magnesium copper indium selenide Mg₂CuInSe₄ [Cm]
functional: SG4
cell volume (Z = 2): 400.1 Å³

calcium lanthanum niobium oxide Ca₂LaNbO₆ [Pmm2]
functional: PBEsol
cell volume (10 atoms): 170.1 Å³

La₄N₂Te₃ [Pnnm]
functional: SevenNet-l3i5 (machine-learned potential)
cell volume (Z = 2): 550.8 Å³

lead beryllium oxide PbBe₃O₄ [P-62c]
functional: HSE06
cell volume: 165.0 Å³
number of atoms in the cell: 16

silver hafnium telluride Ag₂HfTe₃ [P2₁/m]
functional: r²SCAN+rVV10
cell volume (12 atoms): 341.0 Å³

zirconium tin oxide ZrSn₂O₆ [P-31m]
functional: r²SCAN+rVV10
cell volume (Z = 1): 109.2 Å³

chromium aluminum silicide Cr₆AlSi [P4/mmm]
functional: r²SCAN
remark: doubtful
cell volume (8 atoms): 101.9 Å³

Ta3Sn [Pm-3n]
functional: PET-OMAD-S (machine-learned potential)
cell volume (8 atoms): 145.0 Å³
volume per atom: 18.12 Å³

Cu3SbSe4 [I-42m]
functional: r²SCAN+rVV10
cell volume (16 atoms): 356.8 Å³

intermetallic MnCoBi₃ [Cmmm]
functional: rev-vdW-DF2
cell volume: 469.8 Å³
number of formula units Z: 4

B2 ScAl
functional: r²SCANh
cell volume (2 atoms): 38.10 Å³
volume per atom: 19.05 Å³

manganese palladium germanide MnPdGe [P-62m]
functional: r²SCAN
cell volume (9 atoms): 138.5 Å³

lanthanum nickel phosphide LaNi₂P₂ [I4/mmm]
functional: PET-OMat-S (machine-learned potential)
cell volume: 155.7 Å³
number of atoms in the cell: 10

TaRuIrCo [Pmmm]
functional: r²SCAN
cell volume (4 atoms): 55.23 Å³

zirconium nitride Zr₆N₇ [C2/m]
functional: r²SCAN
cell volume: 371.3 Å³
number of formula units Z: 2

scandium indium aluminum nitride Sc₃InAlN₅ [R3m]
functional: PET-OMat-S (machine-learned potential)
cell volume (hexagonal axes): 336.4 Å³
number of formula units Z: 3

Zr [Cmcm]
functional: PET-OMAD-S (machine-learned potential)
cell volume: 89.82 Å³
number of atoms in the cell: 4

Na₃VS₂Se₂ [Cmm2]
functional: PBEsol
cell volume (16 atoms): 657.6 Å³

Zn₄S₂SeTe [Aem2]
functional: Stillinger-Weber (force field)
cell volume (32 atoms): 731.9 Å³

CaGeP₂S₆ [R3]
functional: r²SCAN+rVV10
cell volume (hexagonal axes): 689.4 Å³
number of formula units Z: 3

LiAlTa2Nb2O12 [Cmm2]
functional: r²SCAN
cell volume (36 atoms): 395.3 Å³

Mg2AsCl [R3m]
functional: PBEsol
cell volume (hexagonal axes, Z = 3): 311.3 Å³
volume per atom: 25.95 Å³

Mg₂STe [P3m1]
functional: PBEsol
cell volume: 110.0 Å³
number of formula units Z: 1

aluminum indium arsenide Al₃In₂As₅ [Imm2]
functional: HSE06
cell volume: 499.0 Å³
number of formula units Z: 2